r²SCAN gives Sn3Fe2Mn (Cmmm) a magnetic moment per atom of 1.3 μB per atom. r²SCAN gives Y4B (R-3m) a magnetic moment per atom of 0.4 μB per atom.